Computed values

According to DFT (r2SCAN), the (2 1 0) face of AlPtSc (Pnma, no. 62) has an electron work function of 3.98 eV.
According to GW (G₀W₀@r2SCAN), Sc₂LiNaS₄ (P3m1, no. 156) has a calculated energy gap of 3.16 eV.
According to DFT (r2SCAN), Au₅AgPt₂ (I4/mmm, no. 139) (-1% uniaxial strain along [110]) has a frequency of the lowest Γ-point optical mode (negative values denote imaginary frequencies) of 54.53 cm⁻¹.
At the DFT (r2SCAN) level, MoGaZnO₄ (P4₃22, no. 95) shows a magnetic moment of 0.00 Bohr magnetons per atom.
At the r2SCAN+rVV10 level, ZrBa₂Te₂S₂ (I4/mmm, no. 139) (at 600 K) shows a median vg (heat carriers, lowest-κ direction) of 1.7 km/s and a median phonon lifetime (heat-carrying modes, minimum-κ direction) of 7.9 ps.
According to r2SCAN+rVV10 with HSE06 band edges, a cubic CdS(110)/cubic PbSe(100) junction has a valence band offset of CdS with respect to PbSe of -1.44 eV.
At the DFT (r2SCAN) level, SrPd4O8 (R-3m) shows a nearest-neighbour Pd–O distance of 2.02 Å and a nearest-neighbour Sr–O distance of 2.54 Å.
At the DFT (r2SCAN) level, In₂Zr₂Hf₃ (C2/m, no. 12) shows a shear modulus of 53.3 GPa, a Young's modulus of elasticity of 137 GPa, a Poisson's ratio ν of 0.28, a theoretical density of 10.2 g/cm³, a bulk modulus of elasticity of 104 GPa and a universal elastic anisotropy index of 0.89.